Simulation summary

When trigonal HfV<sub>2</sub>Rh<sub>9</sub> in No. 164 (biaxially strained by +0.8% in the (0001) plane) is calculated with HSE06, the atomic volume is 13.9 Å³ per atom.

We ran r²SCANh on monoclinic MgZnWO<sub>4</sub>F<sub>2</sub> in No. 13 and found that its low-frequency dielectric constant is 12.6.

We ran r2SCAN on monoclinic Ca<sub>2</sub>AgSn<sub>2</sub> in No. 12 and found that its V<sub>zz</sub>(Ag) is 6.06 ×10²¹ V/m² and its η of the EFG at Ag is 0.49.

When electrons as charge carriers in monoclinic GeP<sub>7</sub> in No. 14 is calculated with r²SCAN+SOC (remark: The undoped crystal's own electrons and holes change the coefficient by 10 μV/K or more up to 10¹⁹ per cm³ at 900 K, and the second set's often at heavier doping and lower temperature too. Those values hang on the gap, and on giving electrons and holes the same relaxation time. r2SCAN usually makes a gap too narrow. HSE06 gives these bands a gap of 1.12 eV), the maximum power factor per unit relaxation time (PF/τ) at room temperature is 12 ×10¹⁰ W/(m K² s), the maximum power factor per unit relaxation time (PF/τ) at 600 K is 28 ×10¹⁰ W/(m K² s) and the maximum power factor per unit relaxation time (PF/τ) at 900 K is 40 ×10¹⁰ W/(m K² s).

We ran r²SCAN+rVV10 on orthorhombic Cs<sub>2</sub>AgNbS<sub>4</sub> in No. 70 and found that its formation energy relative to the convex hull is 12 meV/atom, its energy of cohesion is 4.20 eV/atom and its ρ<sub>calc</sub> is 3.95 g/cm3.

When triclinic NaLiLa<sub>2</sub>Ti<sub>4</sub>O<sub>12</sub> in No. 1 is calculated with r2SCAN, the average QTAIM atomic volume of Na is 8.3 Å³, the average QTAIM atomic volume of Li is 3.7 Å³, the average QTAIM atomic volume of La is 16.9 Å³, the average QTAIM atomic volume of Ti is 6.8 Å³ and the average QTAIM atomic volume of O is 13.2 Å³.

When tetragonal Fe<sub>4</sub>Zn<sub>5</sub> in No. 139 is calculated with r²SCAN+DMFT at 600 K with a fixed double counting, paramagnetic, with an assumed rate for phonons, the ρ<sub>DMFT</sub>(600 K) is 157 μΩ·cm and the Seebeck coefficient S at T = 600 K from dynamical mean-field theory is -6.6 μV K⁻¹.

We ran DD-r²SCANH on hexagonal Y<sub>2</sub>CN<sub>2</sub>O<sub>2</sub> in No. 194 (+2.25% strain along the [0001] axis, no transverse cell relaxation) and found that its calculated min. direct gap is 6.239 eV.

We ran r²SCAN+DMFT at 600 K with a fixed double counting on tetragonal Mn<sub>2</sub>Co<sub>4</sub>SiAs in No. 123 (double counting: fixed, kelvin: 600) and found that its proportion of states on the magnetic ions at the poorer edge of the DMFT band gap, defined as 0 if the gap is absent or set by a broad band is 0.00 %.

We ran r²SCAN+U on monoclinic KNiTc<sub>2</sub>O<sub>8</sub> in No. 12 and found that its net magnetization is 0.061 T and its degree of spin polarisation at the Fermi energy is -100 %.

We ran r²SCAN with HSE06's shift on a-Se<sub>55</sub>As<sub>28</sub>Ge<sub>17</sub> (remark: a learned potential made the glass; this method failed a lab check: Tauc gap, between like materials) and found that its calculated Tauc gap is 1.489 eV.

When orthorhombic scandium niobate (ScNbO<sub>4</sub>) in No. 65 (+1.6% strain along the [100] axis, no transverse cell relaxation) is calculated with PBEsol, the lowest zone-center optical phonon frequency (negative if imaginary) is -99.63 cm-1, the direction-averaged optical dielectric constant is 5.863 and the n<sub>∞</sub> (orientational average) is 2.421.

We ran r²SCAN+rVV10 on orthorhombic DySBr in No. 59 (at a temperature of 300 K) and found that its κ-weighted median phonon group velocity for transport along the most conductive direction is 1.4 km/s and its median phonon lifetime (heat-carrying modes, κ<sub>max</sub> direction) is 12 ps.

When tetragonal TiWCo<sub>4</sub>Ag<sub>2</sub> in No. 115 is calculated with PBEsol+DMFT, the maximum long-time d-shell magnetic moment in the paramagnetic phase is 0.112 Bohr magnetons, the maximum equal-time d-shell moment is 1.626 Bohr magnetons and the mass enhancement factor is 1.240.

When monoclinic Bi<sub>4</sub>V<sub>2</sub>O<sub>11</sub> in No. 8 is calculated with r2SCAN, the bulk modulus is 52 GPa.

We ran r2SCAN on CrMn4Co10Ge5 in R-3m and found that its V<sub>zz</sub>(Cr) is -0.76 ×10²¹ V/m², its η of the EFG at Cr is 0.00, its abs(C<sub>Q</sub>) for Cr is 2.74 MHz and its highest zero-field quadrupole resonance frequency of the Cr nuclei is 1.37 MHz.